crystal & symmetry & method & result \\
\hline
V2S3 (vanadium(III) sulfide) & R-3c & DFT (PBEsol) & cell volume V (hexagonal axes) 449.1 Å³; number of formula units Z 6; volume per atom 14.97 Å³ \\
Na3Tl2Br5 & C2/m & HSE06 hybrid DFT & unit-cell volume 641.8 Å³; number of formula units Z 2 \\
Hf2TiVTa4Ge4 & Amm2 & r2SCAN meta-GGA & volume of the conventional unit cell 419.2 Å³; number of formula units Z 2 \\
Ba2Pt3CuZn4 & P-4m2 & r2SCAN meta-GGA & unit cell volume 206.2 Å³; number of atoms in the cell 10 \\
InSbTe2 & R-3m & r2SCAN+rVV10 & unit cell volume (hexagonal axes, Z = 3) 376.1 Å³; volume per atom 31.34 Å³ \\
HfTiS4 & Pc & DFT (PBE) & conventional cell volume 225.2 Å³; number of formula units Z 2; volume per atom 18.77 Å³ \\
BeSe (beryllium selenide) & P4/nmm & r2SCAN+D3(BJ) & unit cell volume 73.71 Å³; number of atoms in the cell 4 \\
Be4WN4 & P3m1 & r2SCAN meta-GGA & volume of the unit cell 208.4 Å³; number of atoms in the cell 27 \\